Computed values

| crystal | space group | system | theory | b* color value (+ yellow, − blue) | CIELAB chroma C*ab | solar-weighted absorptance of a planar surface [%] | luminous transmittance in daylight (10 nm film) [%] | width of the hyperbolic energy window [eV] | reflectance difference between polarizations at 633 nm [points] |
|---|---|---|---|---|---|---|---|---|---|
| CaYCu3 intermetallic | Cmcm | wavelength: 633, thickness: 10 | r2SCAN | 15 | 15 | 30 | 46 | 0.00 | 12 |